Simulation summary

At the r2SCAN level, triclinic WCa₂N₃ (P1̄, triclinic) shows an energy above hull (E_hull) of 99 meV per atom, a cohesive energy of the solid of 5.53 eV per atom, a ρ of 5.55 g/cm^3 and an E_form (SOC) of -1.109 eV per atom.
According to r2SCAN, tetragonal PtPd₂Sb (P4/mmm, tetragonal) has a mean Bader charge on palladium atoms of -0.13 e, a mean Bader charge on platinum atoms of -0.51 e and a mean Bader charge on antimony atoms of 0.76 e.
According to r2SCAN, hexagonal CaGe₂ (P6₃mc, hexagonal) has a Bader volume averaged over Ca sites of 14.8 Å³ and a Bader volume averaged over Ge sites of 27.8 Å³.
According to r2SCAN with HSE06 band edges, interstitial oxygen (Oᵢ) in orthorhombic Sn₇TiO₁₆ (Immm, orthorhombic) (remark: further charges may be stable) has a zero-phonon line for hole capture in charge state -2 of 2.78 eV, an E_rel (h⁺ capture at q = -2) of 1.52 eV, an average phonon energy ⟨ħω⟩ for hole trapping at a defect of charge -2 of 40 meV, a S (Huang–Rhys, lower bound) for h⁺ capture at q = -2 of 37.6, a classical activation energy for non-radiative capture of a hole by the defect with charge -2 of 0.26 eV and a PL peak position for radiative hole capture by the -2 charge state of 1.26 eV.
According to r2SCAN+rVV10, tetragonal In₅LiSe₈ (P4̄2m, tetragonal) has a Vzz at the Li nucleus of -0.026 ×10²¹ V/m², a quadrupole asymmetry parameter for lithium of 0.00, a magnitude of the Li quadrupole coupling constant of 0.025 MHz and a highest nuclear quadrupole resonance frequency of lithium of 0.013 MHz.
According to r2SCAN, monoclinic Ga₃Ca₂Ge (Cm, monoclinic) has a NN Ga–Ga separation of 2.59 Å, a dNN(Ga–Ge) of 2.66 Å, a dNN(Ca–Ga) of 3.08 Å and a dNN(Ca–Ge) of 3.10 Å.
At the r2SCAN+U+rVV10 level, Rb2WI2Br4 (I4/mmm) shows an energy above hull (E_hull) of 7 meV per atom and a ρ of 4.88 g/cm^3.
At the LDA level, a substitutional silicon impurity at the tellurium site (Si_Te) (3-fold site) in rhombohedral Sb₂Te₃ (16.7% Si doping) shows a calculated energy separation between the highest filled and lowest empty states of 0.000 eV.